Simulation summary

With r²SCAN, we obtain for tetragonal Ge3ZrO8 (P-42m) a static dielectric constant of 20.4.

Calculations on orthorhombic chromium thiobromide (Pmmn) with r2SCAN+rVV10 and HSE06 yield a static dielectric constant of 9.1.

Calculations on SrClBr (P21/m) with PBEsol yield a static dielectric constant of 6.2.

With PBEsol+U, we obtain for tetragonal Ca2CuO2F2 (I4/mmm) a static dielectric constant of 12.8.

With r2SCAN+D3(BJ)-ATM, we obtain for hexagonal KLaO2 (P63/mmc) a static dielectric constant of 16.9.

Calculations on InAl4P4As (R3m) (+1% uniaxial strain along [1-100]) with PBEsol yield a static dielectric constant of 11.3.

With r²SCAN, we obtain for Li3LaAs2 (P-3m1) a static dielectric constant of 27.2.

Calculations on orthorhombic Rb3NaI4 (Cmmm) with PBEsol yield a static dielectric constant of 7.1.